According to DFT-r2SCAN, orthorhombic RuOs<sub>3</sub>Al<sub>4</sub>Si<sub>2</sub> in No. 38 has a modulus of rigidity of 153 GPa and a Young's modulus (Y) of 376 GPa.

According to DFT-HSE06, tetragonal HfVO<sub>4</sub> in No. 113 has a total magnetic moment per atom of 0.2 Bohr magnetons per atom.

At the r2SCAN+rVV10 with HSE06 band edges level, Li<sub>Mg</sub> in monoclinic Mg<sub>2</sub>ZnTe<sub>3</sub> in No. 9 (Wyck. 4a, frac. coords. 0 0.08 0) (remark: further charges may be stable) shows a number of singly occupied orbitals in the 0 charge state of 1 and a number of singly occupied orbitals in the -1 charge state of 0.00.

In the lab, MgSnO3 (phase not stated) shows a thermal conductivity of 8.08 W/(m K) (321.7 K, bulk density 5.18 g/cm3, water absorption 0.26%). At the Boltzmann equation in the hybrid HSE06 level, ilmenite MgSnO<sub>3</sub> shows a proportion of lattice thermal conductivity due to interband phonon tunnelling at 300 K (Boltzmann transport, HSE06) of 2.33 %, an anisotropy factor κ<sub>lat</sub>(max)/κ<sub>lat</sub>(min) at T = 300 K from the BTE with the HSE06 hybrid functional of 1.10, a lowest principal lattice thermal conductivity κ<sub>lat</sub> at T = 300 K with the HSE06 hybrid functional of 12.0 W/mK, an average fractional linewidth Γ/ω at T = 300 K from the HSE06 phonon BTE of 1.35 % and a mean phonon thermal conductivity at 300 K from Boltzmann transport with the HSE06 hybrid functional of 12.83 W/mK.

At the rev-vdW-DF2 level, alpha-NaFeO2-type SrHfN<sub>2</sub> in No. 166 shows a calculated bandgap of 0.3 eV.

At the DFT (LDA) level, tetragonal Na<sub>2</sub>BrI in No. 123 shows an incompressibility of 23 GPa.

According to r2SCAN+rVV10 with dielectric-dependent hybrid r2SCAN band edges, tetragonal Ga<sub>2</sub>AsP(001) [zincblende (100)] with a cubic AlP(100) overlayer, lattice match 4 (remark: not checked against measurements) has a ΔE<sub>v</sub> (AlP relative to Ga<sub>2</sub>AsP) of -1.05 eV and a ΔE<sub>c</sub> (AlP relative to Ga<sub>2</sub>AsP) of -0.35 eV.

At the DFT-r2SCAN level, the (130) facet of tetragonal Ta<sub>4</sub>C<sub>5</sub> in No. 87 (slab: large) shows a r²SCAN adsorption energy of F of -1.04 eV.

At the DFT-r2SCAN level, monoclinic SrMg<sub>3</sub>Ag<sub>2</sub> in No. 12 shows a calculated bandgap of 0.0 eV.

In experiments on Te (P3121), the surface electron affinity is 4.44 eV (298 K). According to DFT-r2SCAN, the (0001) facet of trigonal Te in No. 152 (t<sub>film</sub> = 6.0 Å) has a surface electron affinity χ of 5.5 eV.

According to r2SCAN+rVV10 shifted to the HSE06 gap, Rb2KScBr6 in C2/m has a direct optical absorption onset E<sub>onset</sub> at 1 μm⁻¹ of 4.89 eV, a calculated E<sub>onset</sub> − E<sub>g</sub> of 0.12 eV, a direct optical absorption onset E<sub>onset</sub> at 10 μm⁻¹ of 4.97 eV, an α<sub>dir</sub>(589 nm) of 0.00 per μm and a limiting efficiency of a 0.5-micrometre-thick solar cell based on the direct absorption spectrum of 0.0 %.

According to HSEsol, a neutral Al interstitial in Sc3ZnAl3Ge2 in P31m (27-atom cell) has a mean density of states in a window of roughly ±0.4 eV centred on E<sub>F</sub> of 0.355 states/eV per atom.

At the DFT-r2SCAN level, tetragonal MnIr<sub>3</sub>Al<sub>2</sub> in No. 123 shows an incompressibility of 238 GPa.

According to r2SCAN+rVV10, Bi3TeS2 in P-3m1 has a mean phonon frequency of 111 1/cm, an equivalent Debye temperature for the first phonon frequency moment of 212 K, a largest frequency gap in the phonon band structure of 0 1/cm, an energy of zero-point lattice vibrations of 20.6 meV/atom and a specific heat at constant volume at 298 K of 0.177 J/(g K).

At the DFT-r2SCAN level, monoclinic CuGaTeS in No. 9 (biaxially strained by +2% in the (001) plane) shows a calculated bandgap of 0.8 eV.

According to r2SCAN+U, monoclinic CuIrTeO<sub>6</sub> in No. 15 has a m(Cu) of 0.69 μB and a m(Ir) of 0.48 μB.